Simulation summary

| Crystal | Theory | Remark | Result |
|---|---|---|---|
| ZnS(110) [F4̄3m]/CuScO₂(112̄0) [P6₃/mmc] interface | r²SCAN+rVV10 | - | work of separation per unit area 0.940 J m-2; shortest nearest-neighbour distance across the interface 2.04 Å; dipole potential step across the interface 1.56 eV |
| ThO₂(110) [Fm3̄m]/Ge₂ON₂(110) [Cmc2₁] interface | r²SCAN+rVV10 | - | work of separation per unit area 1.77 J m-2; shortest nearest-neighbour distance across the interface 1.75 Å; dipole potential step across the interface -2.39 eV |
| ZrSi₂(010) [Cmcm]/ThSe(100) [Fm3̄m] interface | r²SCAN+rVV10 | - | work of separation per unit area 2.18 J m-2; shortest nearest-neighbour distance across the interface 2.80 Å; contact potential difference 2.39 eV |
| Pt(111) coating on thortveitite-type Sc₂Si₂O₇(110) | r²SCAN+rVV10 | this method failed a lab check: a work of adhesion's change between two substrates | interface separation energy 0.87 J m-2; work of adhesion (limited to the metal's work of cohesion) 0.87 J m-2; equilibrium contact angle 126 deg |
| RuAl(110) coating on rock salt-type LiF(110) | r²SCAN+rVV10 | this method failed a lab check: a work of adhesion's change between two substrates | interface separation energy 0.68 J m-2; work of adhesion (limited to the metal's work of cohesion) 0.68 J m-2; equilibrium contact angle 138 deg |
| TiSi₂(111) [Fddd]/BaNb₂O₆(001) [C222₁] interface | r²SCAN+rVV10 | this method failed a lab check: work of separation | work of separation per unit area 1.21 J m-2 |
| Sn(100) coating on HfO₂(100) (polar orthorhombic hafnia type) | r²SCAN+rVV10 | this method failed a lab check: a work of adhesion's change between two substrates | interface separation energy 0.41 J m-2; work of adhesion (limited to the metal's work of cohesion) 0.41 J m-2; equilibrium contact angle 108 deg |
| KMgF₃(100) [Pm3̄m]/ZrOS(110) [P2₁3] interface, lattice match 3 | r²SCAN+rVV10 | - | work of separation per unit area 0.647 J m-2; shortest nearest-neighbour distance across the interface 2.10 Å; dipole potential step across the interface -1.03 eV |
| Si₂N₂O(010) [Cmc2₁]/AlTaO₄(010) [Pbcn] interface | r²SCAN+rVV10 | - | work of separation per unit area 2.90 J m-2; shortest nearest-neighbour distance across the interface 1.72 Å; dipole potential step across the interface 1.67 eV |
| BiTaO₄(010) [Pnna]/BN(110) [F4̄3m] interface | r²SCAN+rVV10 | - | work of separation per unit area 0.33 J m-2; shortest nearest-neighbour distance across the interface 2.97 Å; dipole potential step across the interface -0.38 eV |
| ZnSnAs₂(100) [I4̄2d]/CuBr(100) [F4̄3m] interface, lattice match 2 | r²SCAN+rVV10 | - | work of separation per unit interface area 0.82 J m-2; smallest atom-to-atom distance between the two slabs 2.28 Å; potential energy step across the interfacial dipole layer -0.31 eV |
| TiN(001) coating on rhombohedral trifluoride-type AlF₃(112̄0) | r²SCAN+rVV10 | this method failed a lab check: a work of adhesion's change between two substrates | interface separation energy 0.52 J m-2; work of adhesion (limited to the metal's work of cohesion) 0.52 J m-2; equilibrium contact angle 135 deg |
| I4/mmm WSi2(101) on C2/m BiS2(10-1) | r²SCAN+rVV10 | this method failed a lab check: work of separation | work of separation per unit area 1.63 J m-2 |
| Fm-3m LiBr(100) on Ibam SiS2(110) | r²SCAN+rVV10 | - | work of separation per unit area 0.196 J m-2; shortest nearest-neighbour distance across the interface 2.80 Å; dipole potential step across the interface 0.687 eV |
| LaSn₃(111) [Pm3̄m]/CeO₂(111) [Fm3̄m] interface | r²SCAN+rVV10 | this method failed a lab check: work of separation | work of separation per unit area 1.17 J m-2 |
| Ti₂AlN(0001) [P6₃/mmc]/ZnGeO₃(0001) [R3̄] interface | r²SCAN+rVV10 | this method failed a lab check: work of separation | work of separation per unit area 2.24 J m-2 |
| Ti(101̄1) [P6₃/mmc]/NaAlF₄(010) [Cmcm] interface | r²SCAN+rVV10 | this method failed a lab check: work of separation | work of separation per unit area 0.508 J m-2 |
| PdHg(110) [P4/mmm]/PbTiO₃(100) [P4mm] interface | r²SCAN+rVV10 | this method failed a lab check: work of separation | work of separation per unit area 0.92 J m-2 |
| Cmcm BaPd(010) on P-3c1 Mg4Nb2O9(0001) | r²SCAN+rVV10 | this method failed a lab check: work of separation | work of separation per unit area 1.24 J m-2 |
| P63mc ZnO(10-10) on Fm-3m K2Se(111) | r²SCAN+rVV10 | - | work of separation per unit area 0.68 J m-2; shortest nearest-neighbour distance across the interface 2.48 Å; dipole potential step across the interface 2.29 eV |
| Pb₃O₄(100) [Pbam]/HfGeO₄(001) [I4₁/a] interface | r²SCAN+rVV10 | - | work of separation per unit area 1.08 J m-2; shortest nearest-neighbour distance across the interface 1.99 Å; dipole potential step across the interface -0.885 eV |
| LaCu₂(101̄0) [P6/mmm]/MoP₂(111) [Cmc2₁] interface | r²SCAN+rVV10 | - | work of separation per unit area 2.92 J m-2; shortest nearest-neighbour distance across the interface 2.23 Å; contact potential difference -0.86 eV |
| Mg₃Nb₆O₁₁(112̄0) [P3̄m1]/Si(110) [Fd3̄m] interface | r²SCAN+rVV10 | - | work of separation per unit area 1.82 J m-2; shortest nearest-neighbour distance across the interface 1.67 Å; dipole potential step across the interface -1.09 eV |
| ZnWO₄(111) [P2/c]/ZrO₂(111̄) [P2₁/c] interface | r²SCAN+rVV10 | - | work of separation per unit area 1.63 J m-2; shortest nearest-neighbour distance across the interface 1.97 Å; dipole potential step across the interface 0.83 eV |
| NdTe(100) [Fm3̄m]/PtCoO₂(112̄0) [R3̄m] interface | r²SCAN+rVV10 | - | work of separation per unit area 2.56 J m-2; shortest nearest-neighbour distance across the interface 2.27 Å; contact potential difference -1.60 eV |
| LaAlO₃(110) [Pm3̄m]/PtO₂(010) [Pnnm] interface, lattice match 2 | r²SCAN+rVV10 | - | work of separation per unit area 2.94 J m-2; shortest nearest-neighbour distance across the interface 1.89 Å; dipole potential step across the interface -2.47 eV |
| HfSiS(001) [P4/nmm]/BaNbO₃(100) [Pm3̄m] interface | r²SCAN+rVV10 | - | work of separation per unit area 1.21 J m-2; shortest nearest-neighbour distance across the interface 3.10 Å; contact potential difference 2.74 eV |
| Ag₂F(011̄1) [P3̄m1]/MgF₂(110) [P4₂/mnm] interface | r²SCAN+rVV10 | this method failed a lab check: work of separation | work of separation per unit area 1.20 J m-2 |
| TaNi₂(001) [I4/mmm]/Zr₉S₂(001) [I4₁/amd] interface | r²SCAN+rVV10 | - | work of separation per unit area 4.41 J m-2; shortest nearest-neighbour distance across the interface 2.56 Å; contact potential difference 1.56 eV |
| BaMg₂Bi₂(0001) [P3̄m1]/Ta₂O₅(100) [C2/c] interface | r²SCAN+rVV10 | - | work of separation per unit area 0.76 J m-2; shortest nearest-neighbour distance across the interface 2.04 Å |
| CaWO₄(001) [I4₁/a]/ZrO₂(100) [Pca2₁] interface | r²SCAN+rVV10 | - | work of separation per unit area 2.23 J m-2; shortest nearest-neighbour distance across the interface 2.20 Å; dipole potential step across the interface -0.28 eV |
| LaCuO₃(112̄0) [R3̄c]/Sr₂GeSe₄(100) [Ama2] interface | r²SCAN+rVV10 | this method failed a lab check: work of separation | work of separation per unit area 1.04 J m-2 |